Formula & Symmetry & Case & Theory & Calculated energy gap [eV] \\
\hline
Ca$_{2}$SnF$_{8}$ & C2/m & strained +0.75% in shear between [010] and [001] & SCAN+rVV10 & 5.51 \\